Computed values

Calculations on tetragonal Cs2EuMgSb2 (space group P-4m2) with r2SCAN+rVV10 yield a sizes of spin moments (with spin-orbit coupling, Eu) of 6.83 μB. With r2SCAN+rVV10, we obtain for monoclinic Sr6TeSe2S3 (space group C2/m) an energy above hull of 27 meV/atom, a cohesive energy of 4.75 eV/atom, a density of 4.21 g/cm³ and a formation energy with spin-orbit coupling of -2.351 eV/atom. Calculations on monoclinic MnH2C6O4S (space group C2/c) with r2SCAN+rVV10 (remark: without LO-TO splitting) yield a highest zone-center phonon of 3240 cm-1. With HSE06, we obtain for Sb at the Si position (site 3 of 5) in orthorhombic VCoNi3Si7 (space group Amm2) (on 1 of 14 sublattice sites) a density of states within about 0.4 eV of the Fermi level of 0.291 states/eV per atom. Calculations on FeRu2Ir6 (space group C2/m) with HSE06 yield a calculated band gap of 0.00 eV. Calculations on trigonal TaMoSe2Te2 (space group P3m1) (biaxial ε∥ = +1.6%, (0001) plane) with rVV10 (remark: without LO-TO splitting) yield a highest zone-center phonon of 284 cm-1. With r2SCAN+U, we obtain for Na4CoO4 (space group P-1) a largest spin moment within a sphere of 2.99 μB. With r2SCAN, we obtain for olivine Mn2GeS4 a bulk modulus of 60 GPa. Calculations on trigonal BaCaAu2Al2 (space group P-3m1) with r2SCAN yield a states at the Fermi level per eV per atom of its element (Ba 5d) of 0.59, a states at the Fermi level per eV per atom of its element (Ca 3d) of 0.49, a states at the Fermi level per eV per atom of its element (Au 5d) of 0.096 and a states at the Fermi level per eV per atom of its element (Al 3p) of 1.12. Calculations on Y2FeS5 (space group P21/c) with r2SCAN+rVV10 yield a largest atomic moment of 2.95 μB, a magnetisation of 0.00 T and a lead of parallel spins over the best other order of -321 meV per magnetic atom. Calculations on Mg2Cd3Se3Te2 (space group R3m) (-1.5% biaxial strain in the (10-10) plane) with HSE06 yield a calculated band gap of 1.21 eV. With r2SCAN, we obtain for Sr4NiRh2C5 (space group C2/m) a mean Bader charge (Sr) of 1.43 e, a mean Bader charge (Ni) of 0.01 e, a mean Bader charge (Rh) of -0.57 e and a mean Bader charge (C) of -0.92 e.